Computed values

[r²SCAN] La3Rh6Sb2 in Im-3m: field gradient Vzz (Sb) = -25.2 ×10²¹ V/m², field gradient's asymmetry (Sb) = 0.00, quadrupole coupling size (Sb) = 331 MHz, highest NQR line (Sb) = 99.2 MHz